Simulation summary

With r2SCAN meta-GGA, we obtain for orthoenstatite-type magnesium metagermanate a shallow-donor binding energy in the hydrogenic effective-mass approximation of 119.4 meV, an aB* of a hydrogen-like donor of 7.9 angstrom and a static permittivity εs in the screened Coulomb potential of a point charge of 7.8.